DFT results

DFT (r2SCAN) gives Sc4C2AsS (space group P-6m2) (remark: metallic, and in good metals electrons carry most of the heat) a Pugh's ratio B/G of 1.51, a speed of longitudinal sound waves of 7.65 km/s, a transverse acoustic velocity of 4.54 km/s, an average sound velocity of 5.02 km/s, a Debye temperature (ΘD) of 596 K and a lower limit of lattice thermal conductivity of 1.5 W/m·K.
r2SCAN+U+rVV10 gives CrF3 (chromium(III) fluoride) (space group R-3) a saturation magnetization of 0.71 T.
WC gives NiAs-type ScTe (space group P63/mmc) (remark: doubtful) an average band velocity magnitude at EF of 2.838 10⁵ m/s.
DFT (r2SCAN) predicts that Cd4MgCa (space group C2/m) has an absorption cross section per unit volume of a small sphere in water from 400 to 700 nm of 16 μm²/μm³ and an absorption cross section per unit volume of a small sphere in water from 700 to 1350 nm of 3.4 μm²/μm³.